At the DFT-r2SCAN level, W5RuPt4 in P4/mmm shows a reflectance at 450 nm of 60 %, a reflectance at 550 nm of 61 %, a reflectance at 633 nm of 60 % and a reflectance at 650 nm of 60 %.
According to DFT-r2SCAN, the magnesium scandium sulfide Mg$_3$Sc$_4$S$_8$ in C2/m has a reflectance at 450 nm of 18 %, a reflectance at 550 nm of 11 %, a reflectance at 633 nm of 8 % and a reflectance at 650 nm of 8 %.
According to DFT-r2SCAN, intermetallic HfBe$_2$ in P6/mmm has a reflectance at 450 nm of 37 %, a reflectance at 550 nm of 55 %, a reflectance at 633 nm of 62 % and a reflectance at 650 nm of 63 %.
According to DFT-r2SCAN, intermetallic V$_4$W$_3$Mo$_4$ in C2/m has a reflectance at 450 nm of 57 %, a reflectance at 550 nm of 57 %, a reflectance at 633 nm of 59 % and a reflectance at 650 nm of 59 %.
According to DFT-r2SCAN, intermetallic LaNi$_3$CuZn in P2/m has a reflectance at 450 nm of 56 %, a reflectance at 550 nm of 61 %, a reflectance at 633 nm of 63 % and a reflectance at 650 nm of 64 %.
At the DFT-r2SCAN level, intermetallic IrZn$_8$ in I4/mmm shows a reflectance at 450 nm of 57 %, a reflectance at 550 nm of 65 %, a reflectance at 633 nm of 73 % and a reflectance at 650 nm of 73 %.
At the DFT-r2SCAN level, intermetallic Zr$_4$RhCd in P4/mmm shows a reflectance at 450 nm of 56 %, a reflectance at 550 nm of 58 %, a reflectance at 633 nm of 58 % and a reflectance at 650 nm of 58 %.
At the DFT-r2SCAN level, Sc3Ni2In4 in P-6 shows a reflectance at 450 nm of 52 %, a reflectance at 550 nm of 53 %, a reflectance at 633 nm of 56 % and a reflectance at 650 nm of 55 %.